Calculated properties

the Mn-Fe compound MnFe$_{3}$ (Fm-3m) was studied in DFT-r2SCAN, where its L* value equals 74, its CIELAB a* equals -3, its b* equals 3 and its metric chroma C*$_{ab}$ equals 4.
the Sr-Mg-In-Al compound SrMgInAl$_{2}$ (Imm2) was studied in DFT-r2SCAN, where its L* value equals 81, its CIELAB a* equals 4, its b* equals -1 and its metric chroma C*$_{ab}$ equals 4.
palladium bismuth antimonide (Pd$_{3}$Bi$_{2}$Sb) (Cmcm) was studied in DFT-r2SCAN, where its L* value equals 86, its CIELAB a* equals 2, its b* equals 9 and its metric chroma C*$_{ab}$ equals 9.
KSbO3-type La$_{3}$Ir$_{3}$O$_{11}$ was studied in DFT-r2SCAN, where its L* value equals 48, its CIELAB a* equals -7, its b* equals -6 and its metric chroma C*$_{ab}$ equals 9.
Within DFT-r2SCAN, the Mg-Rh-In compound MgRh$_{5}$In$_{4}$ (P4/mmm) is found to have a L* value of 77, a CIELAB a* of 1, a b* of 4 and a metric chroma C*$_{ab}$ of 4.
Within DFT-r2SCAN, calcium iron cobalt carbide (CaFeCoC$_{2}$) (I-4m2) is found to have a L* value of 72, a CIELAB a* of -1, a b* of 4 and a metric chroma C*$_{ab}$ of 4.
the Th-Mg-Zn compound ThMgZn (P-62m) was studied in DFT-r2SCAN, where its L* value equals 88, its CIELAB a* equals 0.00, its b* equals 4 and its metric chroma C*$_{ab}$ equals 4.
the La-Fe compound LaFe (R-3m) was studied in r²SCAN+rVV10, where its L* value equals 80, its CIELAB a* equals -3, its b* equals 0.00 and its metric chroma C*$_{ab}$ equals 3.